{"formula": "BiPd3Te2", "sg": "P63/mmc", "case": "wavelength: 1000, thickness: 10", "xc": "DFT (r2SCAN)", "b*": 1, "chroma C*": 3, "solar absorptivity of a planar surface [%]": 29, "luminous transmittance in daylight (10 nm film) [%]": 30, "width of the photon-energy interval showing hyperbolic behaviour [eV]": 0.00, "1000 nm reflectivity contrast between light polarizations [points]": 2}